First-principles data

DFT (r2SCAN) predicts that Y2TlF7 (Cmmm) has a cell volume V of 344.0 Å³ and a number of formula units Z of 2. hybrid DFT (HSE06) predicts that InAl4PSb4 (I-4) has a unit-cell volume (20 atoms) of 563.5 Å³.